Calculated properties

Compound  Space group  System  Theory  Remark  Result
Ag2MgGeO4  I-4  Ge vacancy  HSE06  further charges may be stable  (+2/+1) charge transition level above the VBM 0.27 eV; (+2/+1) charge transition level below the CBM 1.71 eV; (+1/-1) charge transition level above the VBM 1.22 eV; (+1/-1) charge transition level below the CBM 0.76 eV; (-1/-2) charge transition level above the VBM 1.82 eV; (-1/-2) charge transition level below the CBM 0.16 eV
In₃AlAs₄  P3m1  +1.5% biaxial strain in (0001), no Poisson relaxation  r2SCAN  -  calculated band gap 0.43 eV
KVPS₅  C2/m  -  r2SCAN+rVV10  -  effective valence band density of states (300 K) 7.9e+19 cm⁻³; spacing between the uppermost valence band and the next one of like spin 0.63 eV; depth of the opposite-spin valence-band top below the VBM 0.92 eV
Y₅Pd₂In₄  Pbam  (010) surface, outermost layer half a plane of Y, subsurface In and Y  r2SCAN  -  workfunction 3.47 eV